DFT-LDA gives Be₃Cd₂Se₃Te₃Zn (P31m, #157) (remark: doubtful: it includes the strain energy of another functional's geometry) an energy of mixing from BeCdSeTe and BeZnSeTe in the P3m1 structure of -2.339 meV/atom.